At the r2SCAN+rVV10 level, Nb0.11Te0.89O2.055 glass (remark: a learned potential made the glass; this method failed its lab check; its conductivities tend to be low) shows a thermal conductivity (Allen-Feldman, 600 K) of 0.610 W/(m K).
According to r2SCAN+rVV10, Si0.46C0.54 glass (2.310 g/cm3) (remark: a learned potential made the glass; this method failed its lab check; its conductivities tend to be low) has a thermal conductivity (Allen-Feldman, 100 K) of 0.438 W/(m K), a thermal conductivity (Allen-Feldman, 150 K) of 0.684 W/(m K), a thermal conductivity (Allen-Feldman, 200 K) of 0.855 W/(m K), a thermal conductivity (Allen-Feldman, 250 K) of 0.970 W/(m K), a thermal conductivity (Allen-Feldman, 400 K) of 1.14 W/(m K) and a thermal conductivity (Allen-Feldman, 500 K) of 1.19 W/(m K).
At the r2SCAN+rVV10 level, amorphous Nb27Te73 oxide (remark: a learned potential made the glass; this method failed its lab check; its conductivities tend to be low) shows a thermal conductivity (Allen-Feldman, 600 K) of 0.670 W/(m K).
According to r2SCAN+rVV10, Ge26Si34Te40 glass (remark: a learned potential made the glass; this method failed its lab check; its conductivities tend to be low) has a thermal conductivity (Allen-Feldman, 600 K) of 0.165 W/(m K).